When CsRbBr6 in R-3m is calculated with r2SCAN with independent particles and HSE06's gap, at long wavelengths, the long-wave birefringence by independent particles is 0.976 and the long-wave refractive index by independent particles is 2.02.
When ordered RbI<sub>0.75</sub>Br<sub>0.25</sub> in Pm-3m is calculated with r2SCAN+rVV10, the density is 3.56 g/cm³, the energy above competing phases is 13 meV/atom and the cohesive energy is 2.91 eV/atom.
When GaBF<sub>4</sub> in I-42m is calculated with r2SCAN+rVV10, the theoretical band gap is 5.11 eV.
We ran a fit to the RPA's screening (on r2SCAN's bands) on thallium indium bromide (Tl<sub>2</sub>InBr<sub>3</sub>) in Cmcm and found that its inverse range of the screening is 1.14 Å⁻¹.
We ran r2SCAN+U+rVV10 on manganese fluoride (Mn<sub>2</sub>F<sub>5</sub>) in Pc and found that its theoretical least direct gap is 1.73 eV.
We ran DFT-LDA on a 2D slab of GeSSe in P3m1 (2L) and found that its cleavage energy is 0.19 J/m².
We ran DFT (PBEsol) on fcc La in Fm-3m and found that its bulk modulus is 26 GPa. Experiment gives it a bulk modulus of 24.8 GPa (fcc).
We ran DFT (r2SCAN) on AuCuAl intermetallic in F-43m and found that its lowest optical phonon at the zone centre (negative if imaginary) is 154.9 cm⁻¹.
When CaMgSi<sub>2</sub>O<sub>6</sub> in P1 is calculated with DFT (r2SCAN), the density is 3.02 g/cm³ and the cohesive energy is 6.16 eV/atom. In the lab, CaMgSi2O6 (clinopyroxene, C2/c) shows a density of 3.28 g/cm³ (298 K).
When GdPt9 in R-3m is calculated with DFT (PBE), the bulk modulus is 195 GPa.
When Ta<sub>2</sub>O<sub>3</sub>Cl<sub>4</sub> in C2/m is calculated with r2SCAN+D4, the volume is 21.5 Å³ per atom.
When Ta<sub>2</sub>NbPN<sub>2</sub> in Pm is calculated with revTPSS (remark: doubtful: it includes the strain energy of another functional's geometry), the formation energy is -0.82 eV per atom.
We ran r2SCAN+rVV10 on Rb2As3 in Fmmm and found that its density is 3.81 g/cm³, its energy above competing phases is -23 meV/atom and its cohesive energy is 2.71 eV/atom.
We ran r2SCAN+rVV10 on LiAlP2S6 in P312 and found that its energy above competing phases is 21 meV/atom.
We ran DFT (PBE) on tungsten aluminum boride (W<sub>2</sub>AlB<sub>4</sub>) in Immm and found that its density is 10.83 g/cm³, its energy above competing phases is 123 meV/atom, its cohesive energy is 6.63 eV/atom and its states at Fermi level is 0.21 per eV per atom.
When Ca<sub>2</sub>BC<sub>2</sub> in I4/mmm is calculated with the learned potential PET-OMATPES, the height above the crystal of the lowest other structure found, in a learned potential at its own relaxed structures is -12 meV per atom.